* PtAuPb2 in P-3m1: PET-OMat-S (machine-learned potential) cell volume (Z = 1) 99.19 Å³
* tetragonal ordered CrSe₀.₂₅Te₀.₇₅ in P4mm: PBE+D3(BJ) conventional cell volume 162.6 Å³, number of atoms in the cell 8
* tetragonal Cu₁₁Ba in I4₁/amd: DFT (r2SCAN) unit cell volume 680.2 Å³, number of atoms in the cell 48
* monoclinic ordered In₀.₅Ga₀.₅Te in Cm: DFT (LDA) volume of the conventional unit cell (8 atoms) 222.2 Å³
* triclinic Al₂₀Li₄O₃₁ in P1: DFT (r2SCAN) unit cell volume (Z = 1) 492.8 Å³
* trigonal HgMgSeTe in P3m1: BEEF-vdW unit cell volume 395.6 Å³, number of atoms in the cell 12
* tetragonal NiCoFeMn in I-4m2: DFT-PBEsol unit cell volume 82.86 Å³, number of formula units Z 2
* Ca2YSe3 in C2/m: HSEsol volume of the unit cell 291.0 Å³, number of formula units Z 2
* rhombohedral B₇P₂Bi₃Sb₂ in R3m: hybrid DFT (HSE06) unit cell volume (hexagonal axes) 713.3 Å³, number of atoms in the cell 42, volume per atom 16.98 Å³
* monoclinic In₄TlBr₃I₂ in C2/m: DFT-PBEsol unit cell volume 727.6 Å³, number of atoms in the cell 20
* pyrochlore thulium dititanate: hybrid DFT (HSE06) volume of the unit cell 994.4 Å³, number of atoms in the cell 88
* rhombohedral BiSc₂Te in R-3m: r2SCAN+rVV10 cell volume V (hexagonal axes) 311.8 Å³, number of atoms in the cell 12
* monoclinic ZnHg₂Cd₂Te₅ in Cm: DFT (LDA) cell volume V 645.0 Å³, number of atoms in the cell 20, volume per atom 32.25 Å³
* trigonal InNaSb in P-3m1: DFT (r2SCAN) unit cell volume (6 atoms) 189.3 Å³
* trigonal dizirconium carbide (Zr₂C) in P-3m1: DFT (r2SCAN) unit cell volume (3 atoms) 52.38 Å³
* rhombohedral Bi₃Zn₄K in R-3m: DFT-PBEsol cell volume V (hexagonal axes) 668.6 Å³, number of formula units Z 3, volume per atom 27.86 Å³
* monoclinic Hg₅SnS₆ in P2/m: DFT (r2SCAN) volume of the conventional unit cell (12 atoms) 257.3 Å³
* monoclinic iridium(III) fluoride (IrF₃) in C2/m: r2SCAN+rVV10 unit cell volume (16 atoms) 212.8 Å³
* tetragonal Li₃Cl₂I in I4/mmm: PET-OMat-S (machine-learned potential) unit-cell volume 252.3 Å³, number of atoms in the cell 12
* monoclinic Si₆Ge₃CSn₂ in Cm: DFT (r2SCAN) cell volume V (Z = 2) 504.6 Å³
* tetragonal dicalcium stannate (Ca₂SnO₄) in I4/mmm: DFT-PBEsol cell volume V 191.4 Å³, number of formula units Z 2
* monoclinic aluminum orthoniobate (AlNbO₄) in C2/c: SevenNet-0 (machine-learned potential) volume of the conventional unit cell 234.7 Å³, number of atoms in the cell 24
* hexagonal SnTiCu in P6₃mc: PET-OMAD-S (machine-learned potential) unit cell volume 98.79 Å³, number of atoms in the cell 6
* monoclinic ordered Hf₀.₅Ti₀.₅O₂ in C2: optB88-vdW cell volume 155.7 Å³, number of atoms in the cell 12, volume per atom 12.97 Å³
* MgTi2N2 in P-3m1: vdW-DF-cx conventional cell volume (5 atoms) 74.00 Å³
* trigonal ZrAl₂SrO₆ in P-3m1: MACE-MPA-0 (machine-learned potential) unit cell volume 124.1 Å³, number of atoms in the cell 10
* rhombohedral LaNaTeS in R-3m: r2SCAN+rVV10 volume of the conventional unit cell (hexagonal axes) 721.7 Å³, number of atoms in the cell 24
* tetragonal PtPdRh₂ in P4mm: DFT (r2SCAN) unit cell volume 57.64 Å³, number of formula units Z 1
* orthorhombic CeBC in Cmcm: DFT (r2SCAN) volume of the conventional unit cell (12 atoms) 163.4 Å³
* MgNiCu in Imma: DFT (r2SCAN) unit-cell volume (12 atoms) 160.6 Å³, volume per atom 13.38 Å³
* Ge2Si3C5 in R3m: MACE-MPA-0 (machine-learned potential) conventional cell volume (hexagonal axes, 30 atoms) 350.8 Å³
* rhombohedral yttrium orthochromite (YCrO₃) in R-3c: PET-OMat-S (machine-learned potential) unit cell volume (hexagonal axes, 30 atoms) 345.3 Å³